First-principles data

Crystal & Space group & Functional & E_form [eV per atom] \\
\hline
monoclinic TiTa8W2 & #12 & r²SCAN & -0.03 \\